Sr6Ag2Ga (Fmmm) was studied in r2SCAN, where its C11 equals 40.3 GPa, its C12 equals 10.8 GPa, its C13 equals 16.0 GPa, its C22 equals 34.5 GPa, its C23 equals 10.8 GPa and its C33 equals 40.2 GPa.
Within r2SCAN+U ΔSCF, scaled to measurement, Cs7Ca2H11 (C2/m) is found to have an estimated energy of the first Ce³⁺ 4f–5d absorption band of 2.15 eV.
Within r2SCAN+rVV10 with HSE06 band edges, nitrogen incorporated on the tellurium sublattice (N(Te)) in monoclinic MgZn2Te3 (Cc) (4a position (0.37, 0.41, 0.11), optimal growth conditions for forming this defect) is found to have a formation energy in the 0 charge state with the Fermi level at the valence band maximum of 2.46 eV and a formation energy in the -1 charge state with the Fermi level at the valence band maximum of 2.54 eV.
Within r2SCAN, tetragonal Hf5MoZn4 (P4/mmm) is found to have a real part of the dielectric function at 633 nm of 5.0 and an ε_2 at 633 nm of 24.
Within MACE-MPA-0 (machine-learned potential), rhombohedral discandium trisulfide (R-3c) (-0.8% isotropic strain within the (11-20) plane) is found to have an E(ε) − E(0) of 1.047 meV atom⁻¹ and a mean biaxial stress (tension positive) of -0.994 GPa.
The (111) surface of CaRuO4 (Pbcn) (ending in half a plane of O over O, half a plane of O and 2 O, from the bulk band edges) was studied in HSE06, where its surface EA equals 5.18 eV.
orthorhombic Cs2Fe4Se3S (Amm2) was studied in PBEsol+DMFT, where its largest long-lived d-shell local moment in the paramagnetic state equals 0.438 μ_B, its maximum instantaneous local moment of a d shell equals 1.905 μ_B and its mass enhancement factor equals 1.595.
The (103) surface of tetragonal BaLuCuFeO5 (P4mm) (top layer a half-occupied layer of O, then Ba, O and Fe) was studied in r2SCAN+U, where its electron work function equals 4.56 eV.
orthorhombic germanium(IV) oxide (Ama2) was studied in r2SCAN, where its average on-site force constant of Ge equals 613 N/m and its average on-site force constant of O equals 315 N/m.
Within r2SCAN, hexagonal CeZnTl (P63/mmc) is found to have an average volume per atom of 25.2 Å³/atom.
Within r2SCAN, cubic HfNiSi (F-43m) is found to have a bulk elastic modulus of 166 GPa.
cubic Pd7Al (Fm-3m) was studied in GFN1-xTB (tight binding), where its G_VRH equals 21.01 GPa, its E_Hill equals 60.03 GPa, its C11 equals 155.6 GPa, its C12 equals 133.2 GPa, its C44 equals 32.02 GPa and its ν (Hill average) equals 0.429.
orthorhombic La2Pt4In5 (Fmmm) was studied in r2SCAN, where its C44 equals 48.2 GPa, its C55 equals 35.3 GPa and its C66 equals 32.6 GPa.
tetragonal LaMgPt2Ga (I-4m2) was studied in r2SCAN, where its minimum Mg–Pt interatomic distance equals 2.63 Å, its minimum Pt–Ga interatomic distance equals 2.63 Å and its minimum La–Pt interatomic distance equals 3.21 Å.
Within r2SCAN+rVV10, tetragonal FrAmSe4 (P4/nbm) is found to have an average volume per atom of 30.6 Å³/atom.
trigonal Sr2SH2 (P-3m1) (shear strain of +6.75% between the [1-100] and [0001] directions) was studied in HSE06, where its nearest-neighbor distance averaged over all atoms equals 2.598 Å, its shortest bond length from S to its first coordination sphere equals 2.926 Å and its maximum distance from S to its first-shell neighbors equals 3.027 Å.
Vanadium incorporated on the copper sublattice in tetragonal Cu2AlBSe4 (I-4) (site at 0 0 0, multiplicity 2, Wyckoff letter a) was studied in r2SCAN with HSE06 band edges, where its unpaired electron count at charge +2 equals 2, its unpaired electron count at charge +1 equals 3, its unpaired electron count at charge 0 equals 4, its unpaired electron count at charge -1 equals 3 and its unpaired electron count at charge -2 equals 4.
Within Stillinger-Weber (force field), trigonal Cd2Zn4S5Te (P3) (ε_biax = -4.5% in the (0001) plane, all other strains zero) is found to have an E(ε) − E(0) of 58.60 meV atom⁻¹ and a mean biaxial stress (tension positive) of -9.821 GPa.
V4PdPt5 (P4/mmm) was studied in r2SCAN, where its Bader volume averaged over V sites equals 9.7 Å3, its Bader volume averaged over Pd sites equals 14.6 Å3 and its Bader volume averaged over Pt sites equals 18.1 Å3.
Within r2SCAN, monoclinic CdBi4 (P21/c) is found to have a volumetric mass density of 8.63 g/cm^3, an energy relative to competing phases of 70 meV atom⁻¹, a cohesive energy per atom of 1.97 eV per atom and a density of states at the Fermi level of 0.12 per eV per atom.
Within PBEsol, triclinic CaAlGa3O7 (P1) (remark: without LO-TO splitting) is found to have an ω_max(Γ) of 853 1/cm.
Within r2SCAN, hexagonal Hf5CuAl3 (P63/mcm) is found to have an E_form of -0.30 eV per atom.
tetragonal Sc3Au4 (I4/mmm) was studied in PBEsol (remark: without LO-TO splitting), where its ω_max(Γ) equals 233 1/cm.
Within r2SCAN, Be2SnSiAs4 (I-4) (+0.8% biaxial strain in the (110) plane) (remark: without LO-TO splitting) is found to have an ω_max(Γ) of 535 1/cm.
Within r2SCAN+rVV10, ScGaTe2Se (Pnma) is found to have an E_form of -1.07 eV per atom.
NiIrSi (Pnma) was studied in r2SCAN, where its E_form equals -0.54 eV per atom.
orthorhombic ScZr4 (Imma) was studied in r2SCAN, where its Im ε_inter at ħω = 3 eV equals 16 and its Im ε_inter at ħω = 5 eV equals 7.4.
Within HSE06, orthorhombic Sr3P4 (Fdd2) is found to have a calculated E_g^dir of 1.69 eV and a calculated E_gap with SO coupling of 1.49 eV.
Magnesium incorporated on the vanadium sublattice (Mg(V)) in orthorhombic vanadium(II) selenide (Cmcm) (1 of 16 replaced) was studied in PBEsol+DMFT, where its largest long-lived d-shell local moment in the paramagnetic state equals 2.919 μ_B and its maximum instantaneous local moment of a d shell equals 3.064 μ_B.
rhombohedral MgSnC2N4 (R-3m) was studied in r2SCAN, where its directionally averaged hole effective mass (harmonic mean) equals 3.545 m0, its G_VRH equals 19.56 GPa, its E_Hill equals 54.18 GPa, its C11 equals 82.80 GPa and its C12 equals 49.64 GPa.
tetragonal KCuO (I4/mmm) was studied in r2SCAN, where its Fröhlich coupling constant α for electrons equals 2.11, its e⁻ polaron binding energy equals 62 meV, its polaron effective mass m*_p (electron) equals 0.93 m0, its α_h equals 6.19 and its average ħω_LO equals 28 meV.
Tungsten incorporated on the silicon sublattice (W(Si)) (site 1 of 3) in HP2-silicon(IV) sulfide (1 of 12 replaced) was studied in HSE06, where its substitution energy E_sub equals 2.18 eV.